Computed values

Ba2YPdO6 (space group Fm-3m, no. 225)
functional: r²SCAN
magnetic moment per atom: 0.1 μ_B/atom

ZrMn6GaSi5 (space group P-6m2, no. 187)
functional: GGA-PBEsol
magnetic moment per atom: 0.7 μ_B/atom

ZrMo2 Laves phase
functional: r2SCAN+rVV10
magnetic moment per atom: 0.0 μ_B/atom

SrMoF6 (space group P312), +0.8% biaxial strain in the (11-20) plane
functional: HLE17
magnetic moment per atom: 0.2 μ_B/atom

Ba16Sr7PtU8O48 (space group I4/mmm, no. 139)
functional: HSE
magnetic moment per atom: 0.0 μ_B/atom

AgAsS2 (space group Pnma, no. 62)
functional: HSE06+D3
magnetic moment per atom: 0.0 μ_B/atom

Mn3AlB4 (space group Pmmm, no. 47), biaxially strained by +2% in the (001) plane
functional: DFT-LDA
magnetic moment per atom: 0.2 μ_B/atom

YbB6 (space group Pm-3m, no. 221)
functional: optB88-vdW
magnetic moment per atom: 0.0 μ_B/atom

TiFe2Rh (space group F-43m)
functional: SCAN+rVV10
magnetic moment per atom: 1.2 μ_B/atom

Sc3FeRu2 (space group P4/mmm, no. 123)
functional: r²SCAN
magnetic moment per atom: 0.0 μ_B/atom

Pt3Cu7 (space group C2/m, no. 12)
functional: r²SCAN
magnetic moment per atom: 0.0 μ_B/atom

NpPu2N3 (space group Immm, no. 71)
functional: r²SCAN
magnetic moment per atom: 0.0 μ_B/atom

AcCuO3 (space group Pm-3m, no. 221)
functional: r²SCAN
magnetic moment per atom: 0.0 μ_B/atom

Sr2PbMnBr8 (space group P2/m, no. 10)
functional: r2SCAN+U+rVV10
magnetic moment per atom: 0.0 μ_B/atom

KCo(CO3)2 (space group R-3, no. 148)
functional: r2SCAN+U
magnetic moment per atom: 0.0 μ_B/atom

MnCoPt3 (space group Cmcm)
functional: r²SCAN
magnetic moment per atom: 0.0 μ_B/atom

Co2TiAl (space group P4/mmm, no. 123)
functional: GGA-PBEsol
magnetic moment per atom: 0.2 μ_B/atom
experimental value: Co2TiAl (Heusler): saturation moment per atom 0.185 μB

ZrTaMn2 (space group P4/mmm, no. 123)
functional: r²SCAN
magnetic moment per atom: 0.1 μ_B/atom

Na3CrO4 (space group I-42m, no. 121)
functional: MGGAC
magnetic moment per atom: 0.1 μ_B/atom

Sc3S4 (space group R-3m, no. 166)
functional: r2SCAN+rVV10
magnetic moment per atom: 0.0 μ_B/atom

MnPt5 (space group Cmmm, no. 65), (010) plane strained biaxially by +2%, remaining dimensions unchanged
functional: r2SCAN+rVV10
magnetic moment per atom: 0.9 μ_B/atom

Li2Mg5Ga4Te12 (space group Pc, no. 7)
functional: r²SCAN
magnetic moment per atom: 0.0 μ_B/atom

chalcopyrite CuInTe2
functional: HSE
magnetic moment per atom: 0.0 μ_B/atom

Ta4MoAs4 (space group I4/m, no. 87)
functional: GGA-PBEsol
magnetic moment per atom: 0.0 μ_B/atom